crystal; space group; method; atomisation energy per atom calculated with diffusion QMC [eV atom⁻¹]
Ba2Ca(PO4)2; C2/m, No. 12; diffusion Monte Carlo on cohesion (with LDA's fixed nodes); 5.72
MgAl2SiN4; Pc, No. 7; diffusion Monte Carlo on cohesion (with LDA's fixed nodes); 5.58